Calculated properties

monoclinic O2V in C2/m, #12 | r2SCAN+U | V root mean square displacement (1D RMSD) at 0 K 0.037 Å | O root mean square displacement (1D RMSD) at 0 K 0.055 Å
orthorhombic Au3LaNi2 in Imm2, #44 | DFT-r2SCAN | mean La Bader volume 18.8 Å³ | mean Ni Bader volume 13.1 Å³ | mean Au Bader volume 20.1 Å³
tetragonal BaO6SrTeZn in P4/nmm, #129 | r2SCAN+rVV10 | theoretical density 6.62 g cm⁻³ | energy above the lowest-energy combination of other phases 5 meV atom⁻¹ | cohesive energy 4.84 eV per atom
film of amorphous Ga2Zr2O7 on 4H-SiC | r2SCAN with hybrid band edges (remark: a learned potential made the glass; this method failed a lab check: barrier for electrons) | conduction-band offset ΔEc (Ga2Zr2O7 minus 4H-SiC) 0.231 eV